Simulation summary

DFT (r2SCAN) predicts that Li3Au2Ge2 (R-3m) has a magnetic moment per atom of 0.00 μB per atom.
DFT (r2SCAN) predicts that Ir2Sr5Zn5 (C2/m) has an interband contribution to ε2 at 3 eV of 9.8 and an interband contribution to ε2 at 5 eV of 2.8.
PET-OMAD-S (machine-learned potential) gives AgPd2Zn (Fm-3m) (pressure: 16 GPa) (remark: without LO-TO splitting) a highest optical phonon frequency at Γ of 243 1/cm.
DFT (r2SCAN) predicts that the (01-12) surface of O6RuSr4 (R-3c) (terminated by O over Sr, from the bulk band edges) has a surface electron affinity (EA) of 3.36 eV.
DD-RSH-CAM predicts that I vacancy in C10H14Cu2I2N4Se2 (P21/c) has a donor level (+1/0) above Ev of 2.99 eV, a donor ionization energy (+1/0) of 1.95 eV, an acceptor ionization energy (0/-1) of 3.72 eV and an acceptor level (0/-1) below Ec of 1.22 eV.
DFT (r2SCAN) gives In2LiPt (Fm-3m) a real part ε1 of the complex permittivity for 633 nm light of 1.0 and an ε2 at 633 nm of 8.9.
DFT (r2SCAN) gives IrSb5Zr10 (I422) an interband contribution to ε2 at 3 eV of 11 and an interband contribution to ε2 at 5 eV of 11.
DFT (r2SCAN) predicts that AuBa4Cu3 (Pmm2) has a ΔHf of -0.18 eV/atom.
DFT (PBEsol) predicts that Y3CuSe6 (P-1) (+3% uniaxial strain along [001], other dimensions held) has a DOS near EF (about ±0.2 eV) of 0.243 states/eV per atom, a ΔE vs. the undeformed cell of 5.624 meV per atom and a uniaxial stress (tension positive) of 2.369 GPa.
r2SCAN+rVV10 predicts that Ba4InP4 (P4_2/nmc) has a V/N of 32.8 Å3/atom.
DFT (r2SCAN) gives AgMo on top of a-HfO2 (remark: a learned potential made the glass) a vacuum WF of the gate electrode with the dielectric removed of 4.046 eV and a rigid work of separation of 0.926 J m-2.
DFT (r2SCAN) gives YTlSe2 (P63/mmc) (-2% biaxial strain in the (0001) plane) a frequency of the lowest Γ-point optical mode (negative values denote imaginary frequencies) of 34.05 1/cm, a relative permittivity εr (electronic contribution, averaged over directions) of 7.431, a directionally averaged long-wavelength refractive index of 2.726 and a double refraction (ne − no) of 0.182.
DFT (r2SCAN) gives NaErO2 (R-3m) (at 600 K) a phonon thermal conductivity of 4.6 W/m-K, a lattice thermal conductivity without isotope scattering of 4.6 W/m-K, a lattice thermal conductivity including grain-boundary scattering (100 nm grains) of 3.7 W/m-K, a phonon thermal diffusivity of 1.6 mm²/s, a ρc_v of 2.96 MJ/(m³ K) and a heat-capacity-weighted anharmonic linewidth (% of frequency) of 5.6.
r2SCAN+rVV10 predicts that the (10-11) surface of Sc2MgO (R-3m) has a work function φ of 3.45 eV.
HISS gives Ca6Zn5Ga (Cmmm) a DOS near EF (about ±0.4 eV) of 0.481 states/eV per atom.
r2SCAN+rVV10 gives P63/mmc Hf(10-10) on Pmc21 AlGaN2(010) [wurtzite (10-10)] (remark: this method failed a lab check: work of separation) an ideal work of separation (W_sep) of 4.30 J m-2.
r2SCAN+rVV10 predicts that Sb2SnZn (P3m1) has a modulus of rigidity of 23 GPa and a modulus of elasticity of 59 GPa.
DFT (PBEsol) gives AgAuGa6Ti8 (I4/mmm) a ΔHf of -0.46 eV/atom.
DFT (r2SCAN) predicts that NiCu2Al (F-43m) has a frequency of the lowest Γ-point optical mode (negative values denote imaginary frequencies) of 177.6 1/cm.
DFT (r2SCAN) predicts that BIn2Pd2Pt4 (I4/mmm) has an interband contribution to ε2 at 3 eV of 9.5 and an interband contribution to ε2 at 5 eV of 7.4.
DFT (r2SCAN) predicts that V2B3 (Cmcm) has an absorption cross section per unit volume of a small sphere in water from 400 to 700 nm of 13 μm²/μm³ and an absorption cross section per unit volume of a small sphere in water from 700 to 1350 nm of 5.5 μm²/μm³.
hybrid DFT (HSE06) predicts that InNi2Sn (P4/mmm) has a frequency of the lowest Γ-point optical mode (negative values denote imaginary frequencies) of 56.72 1/cm.
DFT (r2SCAN) gives Li4Tb3BiS8 (R-3m) (remark: 4f levels left out) an E_hull of 2 meV per atom, a theoretical density of 4.83 g/cm3 and a formation energy with SOC of -1.776 eV/atom.
DFT (r2SCAN) predicts that F4KTlZn (I4mm) has a closest Zn–F contact distance of 2.00 Å, a closest Tl–F contact distance of 2.71 Å and a closest K–F contact distance of 2.75 Å.